PET-OMAD-S (machine-learned potential) run on ZnIn3AsSe4 (P1), P1 order with 39% unlike pairs finished: relative energy vs. the P1 ordering with 50% heteroatomic pairs = 9.422 meV/atom